First-principles data

Calculations on BiSBr (P21/m) with MACE-MPA-0+D3(BJ) (machine-learned potential) yield a cell volume V (6 atoms) of 182.2 Å³ and a volume per atom of 30.36 Å³.
Calculations on Li2BaCaAs2 (P-3m1, No. 164) with hybrid DFT (HSE06) yield a cell volume V of 141.4 Å³, a number of atoms in the cell of 6 and a volume per atom of 23.57 Å³.
Calculations on tricalcium aluminate (P1, No. 1) with DFT (r2SCAN) yield a cell volume V (11 atoms) of 164.6 Å³.
With r2SCAN+U+rVV10, we obtain for RbCaMn2Cl8 (P-3, No. 147) a cell volume V of 329.9 Å³ and a number of formula units Z of 1.